Simulation summary

FeO3 (Pm-3m) by r2SCAN -> volumetric mass density 3.66 g/cc, decomposition energy (negative if stable) 564 meV per atom, E_coh 3.81 eV per atom, DOS at EF 0.46 per eV per atom
CuAu-ordered InCuS2 (P-4m2), Cd(In), 1 out of 8 by r2SCAN -> cell parameter a 3.930 angstrom, lattice constant c 5.494 angstrom, ⟨dNN⟩ (dopant site, 4-fold coordination) 2.524 angstrom, change in cell volume per atom -0.033 %